{"formula": "CoAsTe", "sg": "Pmn2₁", "xc": "DFT (r2SCAN)", "interband imaginary permittivity ε″ at 3 eV": 23, "interband imaginary permittivity ε″ at 5 eV": 9.8}
{"formula": "Sc₆CuSn₂", "sg": "P6̄2m", "xc": "DFT (r2SCAN)", "interband imaginary permittivity ε″ at 3 eV": 9.6, "interband imaginary permittivity ε″ at 5 eV": 7.1}
{"formula": "Nb₂Ru₅GaB₂", "sg": "P4/mbm", "xc": "DFT (r2SCAN)", "interband imaginary permittivity ε″ at 3 eV": 25, "interband imaginary permittivity ε″ at 5 eV": 14}
{"formula": "Ba₃Rh₇In₂", "sg": "R3̄m", "xc": "DFT (r2SCAN)", "interband imaginary permittivity ε″ at 3 eV": 11, "interband imaginary permittivity ε″ at 5 eV": 6.6}
{"formula": "La₃Zn₈Al₃", "sg": "Immm", "xc": "DFT (r2SCAN)", "interband imaginary permittivity ε″ at 3 eV": 12, "interband imaginary permittivity ε″ at 5 eV": 8.5}
{"formula": "MgCrB₄", "sg": "P6/mmm", "xc": "DFT (r2SCAN)", "interband imaginary permittivity ε″ at 0.5 eV": 16, "interband imaginary permittivity ε″ at 0.75 eV": 15, "interband imaginary permittivity ε″ at 1 eV": 18, "interband imaginary permittivity ε″ at 1.25 eV": 22, "interband imaginary permittivity ε″ at 1.5 eV": 21, "interband imaginary permittivity ε″ at 2 eV": 14}
{"formula": "Sr₄InGa₃", "sg": "Pmm2", "xc": "DFT (r2SCAN)", "interband imaginary permittivity ε″ at 0.5 eV": 25, "interband imaginary permittivity ε″ at 0.75 eV": 14, "interband imaginary permittivity ε″ at 1 eV": 18, "interband imaginary permittivity ε″ at 1.25 eV": 17, "interband imaginary permittivity ε″ at 1.5 eV": 18, "interband imaginary permittivity ε″ at 2 eV": 11}
{"formula": "La₃Pd₂In₃", "sg": "P6̄2m", "xc": "DFT (r2SCAN)", "interband imaginary permittivity ε″ at 0.5 eV": 59, "interband imaginary permittivity ε″ at 0.75 eV": 40, "interband imaginary permittivity ε″ at 1 eV": 40, "interband imaginary permittivity ε″ at 1.25 eV": 35, "interband imaginary permittivity ε″ at 1.5 eV": 26, "interband imaginary permittivity ε″ at 2 eV": 14}
{"formula": "HfCu₃Si₂", "sg": "C2/m", "xc": "DFT (r2SCAN)", "interband imaginary permittivity ε″ at 0.5 eV": 58, "interband imaginary permittivity ε″ at 0.75 eV": 36, "interband imaginary permittivity ε″ at 1 eV": 27, "interband imaginary permittivity ε″ at 1.25 eV": 22, "interband imaginary permittivity ε″ at 1.5 eV": 22, "interband imaginary permittivity ε″ at 2 eV": 19}
{"formula": "Ba2SnBiSb", "sg": "Pmmn", "xc": "r²SCAN+rVV10", "interband imaginary permittivity ε″ at 3 eV": 11, "interband imaginary permittivity ε″ at 5 eV": 6.6}
{"formula": "BaPt₂BiAs", "sg": "P2₁/m", "xc": "DFT (r2SCAN)", "interband imaginary permittivity ε″ at 3 eV": 9.0, "interband imaginary permittivity ε″ at 5 eV": 7.8}
{"formula": "Hf₄IrBi₂", "sg": "I4/mcm", "xc": "DFT (r2SCAN)", "interband imaginary permittivity ε″ at 0.5 eV": 37, "interband imaginary permittivity ε″ at 0.75 eV": 42, "interband imaginary permittivity ε″ at 1 eV": 26, "interband imaginary permittivity ε″ at 1.25 eV": 21, "interband imaginary permittivity ε″ at 1.5 eV": 21, "interband imaginary permittivity ε″ at 2 eV": 21}
{"formula": "AgSb₆Te₁₀", "sg": "R3̄m", "xc": "r²SCAN+rVV10", "interband imaginary permittivity ε″ at 3 eV": 19, "interband imaginary permittivity ε″ at 5 eV": 2.8}
{"formula": "LaRuIrP₂", "sg": "P4/nmm", "xc": "DFT (r2SCAN)", "interband imaginary permittivity ε″ at 3 eV": 15, "interband imaginary permittivity ε″ at 5 eV": 9.5}
{"formula": "CaAu₈Al₂", "sg": "C2/m", "xc": "DFT (r2SCAN)", "interband imaginary permittivity ε″ at 3 eV": 8.1, "interband imaginary permittivity ε″ at 5 eV": 4.8}
{"formula": "Pd₅Bi₄", "sg": "I4/m", "xc": "DFT (r2SCAN)", "interband imaginary permittivity ε″ at 0.5 eV": 106, "interband imaginary permittivity ε″ at 0.75 eV": 64, "interband imaginary permittivity ε″ at 1 eV": 48, "interband imaginary permittivity ε″ at 1.25 eV": 42, "interband imaginary permittivity ε″ at 1.5 eV": 27, "interband imaginary permittivity ε″ at 2 eV": 18}
{"formula": "Zr₆BiSb", "sg": "Pm3̄", "xc": "DFT (r2SCAN)", "interband imaginary permittivity ε″ at 0.5 eV": 74, "interband imaginary permittivity ε″ at 0.75 eV": 51, "interband imaginary permittivity ε″ at 1 eV": 27, "interband imaginary permittivity ε″ at 1.25 eV": 29, "interband imaginary permittivity ε″ at 1.5 eV": 21, "interband imaginary permittivity ε″ at 2 eV": 21}
{"formula": "YPd₄Ga₂Al", "sg": "R3̄m", "xc": "DFT (r2SCAN)", "interband imaginary permittivity ε″ at 0.5 eV": 78, "interband imaginary permittivity ε″ at 0.75 eV": 43, "interband imaginary permittivity ε″ at 1 eV": 28, "interband imaginary permittivity ε″ at 1.25 eV": 20, "interband imaginary permittivity ε″ at 1.5 eV": 14, "interband imaginary permittivity ε″ at 2 eV": 6.8}
{"formula": "YRu₂Ga₂", "sg": "I4/mmm", "xc": "DFT (r2SCAN)", "interband imaginary permittivity ε″ at 0.5 eV": 50, "interband imaginary permittivity ε″ at 0.75 eV": 37, "interband imaginary permittivity ε″ at 1 eV": 25, "interband imaginary permittivity ε″ at 1.25 eV": 24, "interband imaginary permittivity ε″ at 1.5 eV": 25, "interband imaginary permittivity ε″ at 2 eV": 27}
{"formula": "CaNi₂CuGa₄", "sg": "R3̄m", "xc": "DFT (r2SCAN)", "interband imaginary permittivity ε″ at 3 eV": 11, "interband imaginary permittivity ε″ at 5 eV": 11}
{"formula": "SrAu₂In₂", "sg": "Pnma", "xc": "DFT (r2SCAN)", "interband imaginary permittivity ε″ at 3 eV": 8.6, "interband imaginary permittivity ε″ at 5 eV": 4.5}
{"formula": "Rh2In2Ga", "sg": "Immm", "xc": "DFT (r2SCAN)", "interband imaginary permittivity ε″ at 0.5 eV": 45, "interband imaginary permittivity ε″ at 0.75 eV": 22, "interband imaginary permittivity ε″ at 1 eV": 11, "interband imaginary permittivity ε″ at 1.25 eV": 10, "interband imaginary permittivity ε″ at 1.5 eV": 10, "interband imaginary permittivity ε″ at 2 eV": 9.6}
{"formula": "Hf₅NiSb₃", "sg": "P6₃/mcm", "xc": "DFT (r2SCAN)", "interband imaginary permittivity ε″ at 0.5 eV": 58, "interband imaginary permittivity ε″ at 0.75 eV": 51, "interband imaginary permittivity ε″ at 1 eV": 34, "interband imaginary permittivity ε″ at 1.25 eV": 26, "interband imaginary permittivity ε″ at 1.5 eV": 23, "interband imaginary permittivity ε″ at 2 eV": 21}
{"formula": "Nb5Mo4Pd", "sg": "P4/mmm", "xc": "DFT (r2SCAN)", "interband imaginary permittivity ε″ at 3 eV": 20, "interband imaginary permittivity ε″ at 5 eV": 18}
{"formula": "Zr2Ir3Ge", "sg": "R-3m", "xc": "DFT (r2SCAN)", "interband imaginary permittivity ε″ at 0.5 eV": 56, "interband imaginary permittivity ε″ at 0.75 eV": 46, "interband imaginary permittivity ε″ at 1 eV": 41, "interband imaginary permittivity ε″ at 1.25 eV": 34, "interband imaginary permittivity ε″ at 1.5 eV": 29, "interband imaginary permittivity ε″ at 2 eV": 21}
{"formula": "Mg₅ZnIn₂", "sg": "I4/mmm", "xc": "DFT (r2SCAN)", "interband imaginary permittivity ε″ at 0.5 eV": 143, "interband imaginary permittivity ε″ at 0.75 eV": 53, "interband imaginary permittivity ε″ at 1 eV": 23, "interband imaginary permittivity ε″ at 1.25 eV": 36, "interband imaginary permittivity ε″ at 1.5 eV": 47, "interband imaginary permittivity ε″ at 2 eV": 14}
{"formula": "Zr₆CoPd₂", "sg": "P6̄2m", "xc": "DFT (r2SCAN)", "interband imaginary permittivity ε″ at 0.5 eV": 152, "interband imaginary permittivity ε″ at 0.75 eV": 73, "interband imaginary permittivity ε″ at 1 eV": 45, "interband imaginary permittivity ε″ at 1.25 eV": 33, "interband imaginary permittivity ε″ at 1.5 eV": 30, "interband imaginary permittivity ε″ at 2 eV": 23}
{"formula": "Ca₃Ag₂Ga₉", "sg": "Immm", "xc": "DFT (r2SCAN)", "interband imaginary permittivity ε″ at 3 eV": 18, "interband imaginary permittivity ε″ at 5 eV": 5.1}
{"formula": "Ag₂ZnGa₃", "sg": "Pmm2", "xc": "DFT (r2SCAN)", "interband imaginary permittivity ε″ at 3 eV": 8.3, "interband imaginary permittivity ε″ at 5 eV": 2.8}
{"formula": "TbTl", "sg": "Pm-3m", "xc": "DFT (r2SCAN)", "interband imaginary permittivity ε″ at 0.5 eV": 19, "interband imaginary permittivity ε″ at 0.75 eV": 34, "interband imaginary permittivity ε″ at 1 eV": 48, "interband imaginary permittivity ε″ at 1.25 eV": 40, "interband imaginary permittivity ε″ at 1.5 eV": 32, "interband imaginary permittivity ε″ at 2 eV": 25}
{"formula": "CuAu₂Te₄", "sg": "C2/m", "xc": "DFT (r2SCAN)", "interband imaginary permittivity ε″ at 0.5 eV": 116, "interband imaginary permittivity ε″ at 0.75 eV": 76, "interband imaginary permittivity ε″ at 1 eV": 46, "interband imaginary permittivity ε″ at 1.25 eV": 24, "interband imaginary permittivity ε″ at 1.5 eV": 14, "interband imaginary permittivity ε″ at 2 eV": 6.4}
{"formula": "BiInTaO₆", "sg": "P4₂nm", "xc": "DFT (r2SCAN)", "interband imaginary permittivity ε″ at 0.5 eV": 5.8, "interband imaginary permittivity ε″ at 0.75 eV": 0.21, "interband imaginary permittivity ε″ at 1 eV": 0.00, "interband imaginary permittivity ε″ at 1.25 eV": 0.07, "interband imaginary permittivity ε″ at 1.5 eV": 0.37, "interband imaginary permittivity ε″ at 2 eV": 3.1}